First-principles data

crystal, space group, case, method, remark, result, observed
tetragonal V5S4, I4/m, "S 2p core level, reference: 2H-TaS2, in space group 194", r2SCAN, -, core-level binding energy referenced to the Fermi level 162.75 eV; chemical shift of the core level 1.94 eV; initial-state contribution to the binding energy shift 1.76 eV; final-state contribution to the core-level shift 0.18 eV, -
CrH2P3O10, P21/c, -, r2SCAN+U, -, energy above the convex hull 0.0 meV per atom; ρ_calc 2.78 g/cc, -
Hf3Mo2Pd, Cmmm, -, r2SCAN+D3(BJ)-ATM, -, DOS within ~0.4 eV of EF 0.940 states/eV per atom, -
orthorhombic Ni4ZrSc2Si4, Immm, -, r2SCAN, -, real relative permittivity (n² − k²) at 633 nm 5.0; imaginary part of the relative permittivity at 633 nm 20, -
α-CaAlF5, C2/c, holes, HSE06 + SOC, "The holes are so heavy that they may hop rather than move in bands, which the calculation assumes", Seebeck coefficient at room temperature and a carrier concentration of 1e+18 cm⁻³ 762 uV/K; Seebeck coefficient at room temperature and a carrier concentration of 1e+19 cm⁻³ 564 uV/K; Seebeck coefficient at room temperature and a carrier concentration of 1e+20 cm⁻³ 368 uV/K; Seebeck coefficient at room temperature and a carrier concentration of 1e+21 cm⁻³ 186 uV/K, -
Hf3Co2RhAl3, P-62m, -, r2SCAN, -, net magnetization 0.00 μB per atom, -
Cs2CrO4, Pnma, -, PBE, -, enthalpy of formation -2.06 eV/atom, formation enthalpy = -1429 kJ/mol (orthorhombic)
dolomite CaMgC2O6, R-3, lithium dopant on a calcium site, r2SCAN with HSE06 band edges, further charges may be stable, "E_ZPL (electron capture, initial charge 0) 5.17 eV; reorganization energy for electron capture by the q = 0 defect 1.43 eV; mean phonon energy ħω for electron capture at q = 0 96 meV; lower limit of the Huang-Rhys parameter for electron capture at q = 0 14.9; classical barrier for nonradiative electron capture in the 0 charge state 2.46 eV; vertical emission energy for radiative electron capture by the 0 state 3.75 eV", -
orthorhombic Mn, Cmcm, -, r2SCAN, -, imaginary part of the interband dielectric function at 3 eV 10; imaginary part of the interband dielectric function at 5 eV 10, -
orthorhombic PtBa3, Cmmm, -, r2SCAN+rVV10, -, energy cost of exfoliation per unit area (ΔE_exf) 30.7 meV/Å²; energy cost per atom of exfoliating a layer 221 meV per atom; exfoliation energy from a more stable stacking 35.6 meV/Å²; single-layer electronic density of states at the Fermi energy 0.92 per eV per atom; monolayer work function 2.32 eV, -
tetragonal BiNi2LaAs, P4/nmm, -, SevenNet-l3i5 (machine-learned potential), -, volume per atom 19.9 Å3/atom, -
tetragonal HfMg3Sc4, P4/mmm, -, r2SCAN, -, bulk modulus 56 GPa, -
Cd3Sn2Se2Te3, C2/m, -, WC, -, DOS within ~0.2 eV of EF 0.123 states/eV per atom, -
monoclinic ZnAgF4, P21/c, -, r2SCAN, -, square root of the per-axis mean-square displacement (MSD) of Ag at 0 K 0.040 Å; square root of the per-axis mean-square displacement (MSD) of Zn at 0 K 0.043 Å; square root of the per-axis mean-square displacement (MSD) of F at 0 K 0.068 Å, -
orthorhombic Fe2MnGe2, Pmma, -, r2SCAN, -, N_3d(EF) of Mn in states/(eV·Mn atom) 0.37; N_3d(EF) of Fe in states/(eV·Fe atom) 0.63; N_4s(EF) of Ge in states/(eV·Ge atom) 0.030; N_4p(EF) of Ge in states/(eV·Ge atom) 0.21, -
monoclinic Ga2Zn3Y, C2/m, -, r2SCAN, -, intensity reflection coefficient at 450 nm 59 %; intensity reflection coefficient at 550 nm 58 %; intensity reflection coefficient at 633 nm 59 %; intensity reflection coefficient at 650 nm 59 %, -
trigonal RuTlSbO6, P312, -, r2SCAN, -, saturation magnetisation μ_0M_s 0.21 T; P(EF) -93 %, -
tetragonal FeKP, P4/nmm, -, r2SCAN+rVV10, -, number of 3p electrons per potassium atom in filled states 6.0; centre of gravity of the occupied K 3p states with respect to the Fermi energy -15.44 eV; number of 3d electrons per iron atom in filled states 6.7; centre of gravity of the occupied Fe 3d states with respect to the Fermi energy -3.16 eV; number of 3p electrons per phosphorus atom in filled states 4.2; centre of gravity of the occupied P 3p states with respect to the Fermi energy -3.64 eV, -
tetragonal Ni14GeAs, P4/mmm, -, r2SCAN, -, number of 4s electrons per arsenic atom in filled states 1.7; centre of gravity of the occupied As 4s states with respect to the Fermi energy -12.71 eV; number of 4p electrons per arsenic atom in filled states 3.7; centre of gravity of the occupied As 4p states with respect to the Fermi energy -5.78 eV, -
cubic TaCa2ScO6, Fm-3m, -, HSE06, -, calculated energy gap 4.76 eV, -
orthorhombic Au2Sr2Sb, Immm, -, r2SCAN+rVV10, -, number of 5d electrons per gold atom in filled states 9.8; centre of gravity of the occupied Au 5d states with respect to the Fermi energy -4.99 eV; number of 5s electrons per antimony atom in filled states 1.8; centre of gravity of the occupied Sb 5s states with respect to the Fermi energy -9.61 eV; number of 5p electrons per antimony atom in filled states 4.4; centre of gravity of the occupied Sb 5p states with respect to the Fermi energy -2.87 eV, -
Mn5Co, Cmmm, -, r2SCAN, -, volume per atom 13.6 Å3/atom, -
Rb2KAlP2, Ibam, -, r2SCAN+rVV10, -, principal EFG component Vzz at the P site -3.75 ×10²¹ V/m²; η of the EFG at P 0.01, -
monoclinic GaZnCuSe3, Cm, vacant gallium site, r2SCAN with HSE06 band edges, further charges may be stable, number of unpaired electrons (q = -2) 1; number of unpaired electrons (q = -3) 0.00, -